DFT results

According to DFT-r2SCAN, a Na<sub>i</sub> center in tetragonal Mo<sub>4</sub>GdNa<sub>5</sub>O<sub>16</sub> [I4<sub>1</sub>/a, #88] has a Na binding energy (one added atom) of -0.18 eV, a volume change on inserting one Na atom of 8.0 Å3, an insertion voltage for a single Na atom of -0.18 V, a change in total magnetization of the cell upon insertion of one Na atom of 1 μB and an onset potential for sodium insertion of -0.18 V.